First-principles data

Calculations on the (010) LaNiAl2 surface (Cmcm) with r2SCAN (remark: on (010), nearest to Al and La) yield a barrier to splitting adsorbed NH3 in r2SCAN of 0.67 eV, a transition-state energy for splitting NH3 in r2SCAN of -0.18 eV and an energy of NH3's fragments side by side in r2SCAN of -2.09 eV.